Calculations on cubic CrMn2Si in Fm-3m, No. 225 with PBEsol+DMFT yield an electronic specific heat coefficient C_el/T of 11.792 mJ/(mol K²). Calculations on LaCo2BGe in I4mm with PBEsol+DMFT yield an electronic specific heat coefficient C_el/T of 8.830 mJ/(mol K²). With PBEsol+DMFT, we obtain for cubic NiAl in P213, No. 198 an electronic specific heat coefficient C_el/T of 1.778 mJ/(mol K²). With PBEsol+DMFT, we obtain for monoclinic HfZr2MoN4 in C2, No. 5 an electronic specific heat coefficient C_el/T of 5.888 mJ/(mol K²). With PBEsol+DMFT, we obtain for Zr2TiCu in P4/mmm an electronic specific heat coefficient C_el/T of 7.624 mJ/(mol K²). Calculations on YFe2N6 in P6/mmm with PBEsol+DMFT yield an electronic specific heat coefficient C_el/T of 5.139 mJ/(mol K²). Calculations on tetragonal Ni2AuIn in P4/mmm, No. 123 with PBEsol+DMFT yield an electronic specific heat coefficient C_el/T of 3.448 mJ/(mol K²). Calculations on tetragonal Ta2MnOs in P4/mmm, No. 123 with PBEsol+DMFT yield an electronic specific heat coefficient C_el/T of 13.564 mJ/(mol K²). With PBEsol+DMFT, we obtain for cubic NbMn in Pm-3m, No. 221 an electronic specific heat coefficient C_el/T of 1.910 mJ/(mol K²). With PBEsol+DMFT, we obtain for hexagonal TaVB4 in P6/mmm, No. 191 an electronic specific heat coefficient C_el/T of 6.852 mJ/(mol K²). Calculations on tetragonal Sc5CoGa4 in P4/mmm, No. 123 with PBEsol+DMFT yield an electronic specific heat coefficient C_el/T of 17.46 mJ/(mol K²). Calculations on orthorhombic VCo2 in Immm, No. 71 with PBEsol+DMFT yield an electronic specific heat coefficient C_el/T of 17.097 mJ/(mol K²). Calculations on La3Ni2S6 in I4/mmm with PBEsol+DMFT yield an electronic specific heat coefficient C_el/T of 43.98 mJ/(mol K²). Calculations on orthorhombic TiIrPtAu in Pmmm, No. 47 with PBEsol+DMFT yield an electronic specific heat coefficient C_el/T of 2.524 mJ/(mol K²). With PBEsol+DMFT, we obtain for trigonal Hf2VSSe5 in P3m1, No. 156 an electronic specific heat coefficient C_el/T of 71.361 mJ/(mol K²). With PBEsol+DMFT, we obtain for beta-Ti3Au in Pm-3n, No. 223 an electronic specific heat coefficient C_el/T of 10.636 mJ/(mol K²). Calculations on tetragonal MoIr2Al in P4/mmm, No. 123 (using the MoNi2Al cell parameters) with PBEsol+DMFT yield an electronic specific heat coefficient C_el/T of 3.240 mJ/(mol K²). With PBEsol+DMFT, we obtain for monoclinic CsVS2 in C2/c, No. 15 (using the CsVSe2 cell parameters) an electronic specific heat coefficient C_el/T of 63.96 mJ/(mol K²). With PBEsol+DMFT, we obtain for monoclinic V3RuCN in C2, No. 5 an electronic specific heat coefficient C_el/T of 7.056 mJ/(mol K²). With PBEsol+DMFT, we obtain for orthorhombic NbGe in Immm, No. 71 (-1.5% [100] uniaxial strain) an electronic specific heat coefficient C_el/T of 1.426 mJ/(mol K²). With PBEsol+DMFT, we obtain for Co6Ga2Al4ZnIn in C2/m an electronic specific heat coefficient C_el/T of 51.49 mJ/(mol K²). Calculations on tetragonal V5Se2 in I4/mmm, No. 139 with PBEsol+DMFT yield an electronic specific heat coefficient C_el/T of 22.127 mJ/(mol K²). With PBEsol+DMFT, we obtain for TiAgGa in P63/mmc an electronic specific heat coefficient C_el/T of 10.854 mJ/(mol K²). With PBEsol+DMFT, we obtain for Ti2AlN MAX phase (biaxially strained by -0.75% in the (11-20) plane) an electronic specific heat coefficient C_el/T of 5.556 mJ/(mol K²). In experiments on unstrained Ti2AlN (MAX phase, P63/mmc), the Sommerfeld coefficient is 5.92 mJ/(mol K²) (low-temperature heat capacity). Calculations on hexagonal NbMnGaC in P-6m2, No. 187 with PBEsol+DMFT yield an electronic specific heat coefficient C_el/T of 22.772 mJ/(mol K²). Calculations on GeNbSi2C3Sn in Cm (on the lattice of GePbSi2C3Sn) with PBEsol+DMFT yield an electronic specific heat coefficient C_el/T of 11.360 mJ/(mol K²). With PBEsol+DMFT, we obtain for r-TiAl2 (5 GPa) an electronic specific heat coefficient C_el/T of 2.433 mJ/(mol K²). Calculations on monoclinic NbPt2Se3Te3 in Cm, No. 8 with PBEsol+DMFT yield an electronic specific heat coefficient C_el/T of 13.968 mJ/(mol K²). Calculations on hexagonal Y3PdIn2Al3 in P-62m, No. 189 with PBEsol+DMFT yield an electronic specific heat coefficient C_el/T of 7.101 mJ/(mol K²). With PBEsol+DMFT, we obtain for trigonal CrV2MoN4 in P-3m1, No. 164 (biaxially strained by -1% in the (0001) plane) an electronic specific heat coefficient C_el/T of 8.904 mJ/(mol K²). Calculations on orthorhombic La2Ni2O3N in Fmmm, No. 69 with PBEsol+DMFT yield an electronic specific heat coefficient C_el/T of 17.448 mJ/(mol K²). With PBEsol+DMFT, we obtain for tetragonal W3Pt2Ni in P4/mmm, No. 123 an electronic specific heat coefficient C_el/T of 9.726 mJ/(mol K²).